| crystal | symmetry | system | theory | result |
|---|---|---|---|---|
| Nb3S6Sb | R3m | - | PET-OMat, harmonic, on a structure that the potential relaxed and DFT didn't | ratio of the lowest phonon gap's upper edge to its lower (1 if there is no gap) by a learned potential 1.31; zero-point energy by a learned potential 44.6 meV per atom; vibrational entropy at 298 K by a learned potential 260 J/(mol K) |
| AgO5TiV | P2_1/c | - | PET-MAD, harmonic, on a structure that the potential relaxed and DFT didn't | ratio of the lowest phonon gap's upper edge to its lower (1 if there is no gap) by a learned potential 1.03; zero-point energy by a learned potential 64.1 meV per atom; vibrational entropy at 298 K by a learned potential 185.6 J/(mol K) |
| BIr4 | P2_1/m | - | PET-MAD, harmonic, on a structure that the potential relaxed and DFT didn't | ratio of the lowest phonon gap's upper edge to its lower (1 if there is no gap) by a learned potential 2.17; zero-point energy by a learned potential 41.8 meV per atom; vibrational entropy at 298 K by a learned potential 152.5 J/(mol K) |
| AlC4Sc3 | Immm | - | a learned potential, harmonic, on a structure that the potential relaxed and DFT didn't | ratio of the lowest phonon gap's upper edge to its lower (1 if there is no gap) by a learned potential 1.04; zero-point energy by a learned potential 78.3 meV per atom; vibrational entropy at 298 K by a learned potential 114.4 J/(mol K) |
| AlC3NSi3 | Pm | - | a learned potential, harmonic, on a structure that the potential relaxed and DFT didn't | ratio of the lowest phonon gap's upper edge to its lower (1 if there is no gap) by a learned potential 1.03; zero-point energy by a learned potential 109.1 meV per atom; vibrational entropy at 298 K by a learned potential 68.8 J/(mol K) |
| Y2BC2 | I4/mmm | - | a learned potential, harmonic, on a structure that the potential relaxed and DFT didn't | ratio of the lowest phonon gap's upper edge to its lower (1 if there is no gap) by a learned potential 1.34; zero-point energy by a learned potential 75.1 meV per atom; vibrational entropy at 298 K by a learned potential 92.0 J/(mol K) |
| AuBa2LaO6 | R-3 | element: Au | a learned potential, harmonic, on a structure that the potential relaxed and DFT didn't | ratio of the lowest phonon gap's upper edge to its lower (1 if there is no gap) by a learned potential 1.24; zero-point energy by a learned potential 54.1 meV per atom; vibrational entropy at 298 K by a learned potential 265 J/(mol K); mean frequency of Au's vibrations by a learned potential 213 cm⁻¹ |
| rhombohedral bismuth iron oxide (BiFeO3) | - | - | a learned potential, harmonic, on a structure that the potential relaxed and DFT didn't | ratio of the lowest phonon gap's upper edge to its lower (1 if there is no gap) by a learned potential 1.19; zero-point energy by a learned potential 56.4 meV per atom; vibrational entropy at 298 K by a learned potential 117.5 J/(mol K) |
| calcium scandium oxide (CaSc2O4) | Pnma | - | a learned potential, harmonic, on a structure that the potential relaxed and DFT didn't | ratio of the lowest phonon gap's upper edge to its lower (1 if there is no gap) by a learned potential 1; zero-point energy by a learned potential 67.4 meV per atom; vibrational entropy at 298 K by a learned potential 116.2 J/(mol K) |
| CaLi2Sn2Te4 | R-3m | element: Sn | a learned potential, harmonic, on a structure that the potential relaxed and DFT didn't | ratio of the lowest phonon gap's upper edge to its lower (1 if there is no gap) by a learned potential 1.09; zero-point energy by a learned potential 25.1 meV per atom; vibrational entropy at 298 K by a learned potential 375.3 J/(mol K); mean frequency of Sn's vibrations by a learned potential 72 cm⁻¹; root-mean-square displacement of Sn along one axis at 298 K by a learned potential 0.134 Å |
| Ba2GaLaSe2Te3 | Ima2 | - | a learned potential, harmonic, on a structure that the potential relaxed and DFT didn't | ratio of the lowest phonon gap's upper edge to its lower (1 if there is no gap) by a learned potential 1.27; zero-point energy by a learned potential 19.5 meV per atom; vibrational entropy at 298 K by a learned potential 413.1 J/(mol K) |
| MoNi2Si2 | P2_1/c | - | PET-MAD, harmonic, on a structure that the potential relaxed and DFT didn't | ratio of the lowest phonon gap's upper edge to its lower (1 if there is no gap) by a learned potential 1.12; zero-point energy by a learned potential 46.5 meV per atom; vibrational entropy at 298 K by a learned potential 122.5 J/(mol K) |
| Cu4NiP2 | Cmcm | - | PET-MAD, harmonic, on a structure that the potential relaxed and DFT didn't | ratio of the lowest phonon gap's upper edge to its lower (1 if there is no gap) by a learned potential 1.05; zero-point energy by a learned potential 35.0 meV per atom; vibrational entropy at 298 K by a learned potential 220.5 J/(mol K) |
| CaGaSb2 | Pmc21 | - | PET-MAD, harmonic, on a structure that the potential relaxed and DFT didn't | ratio of the lowest phonon gap's upper edge to its lower (1 if there is no gap) by a learned potential 1; zero-point energy by a learned potential 24.1 meV per atom; vibrational entropy at 298 K by a learned potential 160.4 J/(mol K) |
| FeZn3 | P63/mmc | - | a learned potential, harmonic, on a structure that the potential relaxed and DFT didn't | ratio of the lowest phonon gap's upper edge to its lower (1 if there is no gap) by a learned potential 1; zero-point energy by a learned potential 28.5 meV per atom; vibrational entropy at 298 K by a learned potential 137.2 J/(mol K) |
| Sr2VO4F | P21/c | - | PET-MAD, harmonic, on a structure that the potential relaxed and DFT didn't | ratio of the lowest phonon gap's upper edge to its lower (1 if there is no gap) by a learned potential 1.08; zero-point energy by a learned potential 59.6 meV per atom; vibrational entropy at 298 K by a learned potential 195.2 J/(mol K) |